First-principles data

At the r²SCAN level, BaZnAl2 [R-3m] shows a Ba 5d PDOS at E_F (states/eV/Ba atom) of 0.94, a Zn 3d PDOS at E_F (states/eV/Zn atom) of 0.011 and an Al 3p PDOS at E_F (states/eV/Al atom) of 0.50.